Computed values

r²SCAN run on tetragonal Ca2Ni4SbAs3 (P-4m2) finished: convex hull distance ΔE_hull = 52 meV per atom, atomization energy per atom = 4.03 eV per atom, D(E_F) = 0.57 per eV per atom, γ_bare = 13.5 mJ/(mol K²), crystal density = 6.44 g/cm3, E_form (SOC) = -0.637 eV per atom
r²SCAN run on rhombohedral Fe2ZnC (R3m) finished: convex hull distance ΔE_hull = 179 meV per atom, atomization energy per atom = 4.44 eV per atom, D(E_F) = 0.31 per eV per atom, γ_bare = 2.96 mJ/(mol K²), crystal density = 7.49 g/cm3
r²SCAN run on Ba9In3O2 (P-3m1) finished: convex hull distance ΔE_hull = 33 meV per atom, atomization energy per atom = 3.30 eV per atom, D(E_F) = 0.95 per eV per atom, γ_bare = 31.2 mJ/(mol K²), crystal density = 5.13 g/cm3
r²SCAN run on Zr4SnC2Sb (P-6m2) finished: convex hull distance ΔE_hull = 30 meV per atom, atomization energy per atom = 6.36 eV per atom, D(E_F) = 0.48 per eV per atom, γ_bare = 9.12 mJ/(mol K²), crystal density = 7.24 g/cm3, E_form (SOC) = -0.888 eV per atom
r²SCAN run on trigonal LaMgPt2Ge2 (P-3m1) finished: convex hull distance ΔE_hull = 26 meV per atom, atomization energy per atom = 5.08 eV per atom, D(E_F) = 0.45 per eV per atom, γ_bare = 6.36 mJ/(mol K²), crystal density = 9.91 g/cm3, E_form (SOC) = -0.936 eV per atom
r²SCAN run on cubic Sc6Rh7Al16 (Fm-3m) finished: convex hull distance ΔE_hull = 4 meV per atom, atomization energy per atom = 5.02 eV per atom, D(E_F) = 0.47 per eV per atom, γ_bare = 32.5 mJ/(mol K²), crystal density = 5.08 g/cm3
r²SCAN run on Cu3CrS4 (P-43m) finished: convex hull distance ΔE_hull = 46 meV per atom, atomization energy per atom = 3.87 eV per atom, D(E_F) = 0.29 per eV per atom, γ_bare = 5.52 mJ/(mol K²), crystal density = 3.95 g/cm3
r²SCAN run on monoclinic Sc6BiAs2Se3 (C2/m) finished: convex hull distance ΔE_hull = 40 meV per atom, atomization energy per atom = 4.90 eV per atom, D(E_F) = 0.42 per eV per atom, γ_bare = 12.0 mJ/(mol K²), crystal density = 5.55 g/cm3, E_form (SOC) = -1.582 eV per atom